According to mBEEF, KNa<sub>4</sub>Cl<sub>5</sub> (space group No. 71) has a unit-cell volume of 479.8 Å³, a number of atoms in the cell of 20 and a volume per atom of 23.99 Å³.
At the r2SCAN+rVV10 level, 2H β-GaSe shows a unit-cell volume of 196.6 Å³ and a number of atoms in the cell of 8.
At the r²SCAN level, In<sub>2</sub>Al<sub>2</sub>N<sub>3</sub>As (space group No. 5) shows a unit-cell volume (Z = 2) of 243.3 Å³.
At the PW91 level, SiPb (space group No. 216) shows a unit-cell volume of 246.5 Å³ and a number of atoms in the cell of 8.
According to MACE-MPA-0 (machine-learned potential), HfVO<sub>4</sub> (space group No. 109) has a unit-cell volume (24 atoms) of 278.5 Å³.
At the r²SCAN level, La2Ni4GaSi (space group P-3m1) shows a unit-cell volume of 142.9 Å³ and a number of formula units Z of 1.
According to PET-OMat-S (machine-learned potential), Zr<sub>6</sub>AlSn (space group No. 200) has a unit-cell volume of 174.5 Å³ and a number of formula units Z of 1.
According to r2SCAN+rVV10, ZrTe<sub>4</sub> (space group No. 11) has a unit-cell volume (20 atoms) of 650.2 Å³ and a volume per atom of 32.51 Å³.
According to r²SCAN, SrNiIn<sub>3</sub> (space group No. 42) has a unit-cell volume (Z = 4) of 487.7 Å³.
According to PBEsol, Hf2Pb (space group I4/mcm) has a unit-cell volume (12 atoms) of 269.1 Å³.
At the PBE level, NaAlSi<sub>2</sub>N<sub>4</sub> (space group No. 82) shows a unit-cell volume (16 atoms) of 169.7 Å³.
According to PBEsol, Pb5S2Se2Te (space group I4mm) has a unit-cell volume of 569.0 Å³, a number of atoms in the cell of 20 and a volume per atom of 28.45 Å³.
According to r2SCAN+rVV10, Fr<sub>2</sub>MnTe<sub>2</sub> (space group No. 72) has a unit-cell volume of 887.8 Å³ and a number of formula units Z of 4.
At the r²SCAN level, ZrAl4C4 (space group P-3m1) shows a unit-cell volume (Z = 2) of 212.0 Å³.
At the PBE+D3(BJ) level, WSSe (space group P-6m2) shows a unit-cell volume (Z = 4) of 223.0 Å³ and a volume per atom of 18.58 Å³.
According to PBEsol, Pb<sub>2</sub>CdS<sub>3</sub> (space group No. 139) has a unit-cell volume of 287.9 Å³ and a number of atoms in the cell of 12.